First-principles data

Zn₂SrO₃ (space group Cmc2₁) was studied in DFT (r2SCAN), where its net magnetic moment equals 0.00 μB/atom.

AgYLa (space group I4mm) was studied in DFT (r2SCAN), where its net magnetic moment equals 0.42 μB/atom.

V₂Fe₃CoO₁₀ (space group P1) was studied in r²SCAN+U, where its net magnetic moment equals 0.00 μB/atom.

Within DFT (r2SCAN), Au₄Cu₃Mn (space group Pmma) is found to have a net magnetic moment of 0.54 μB/atom.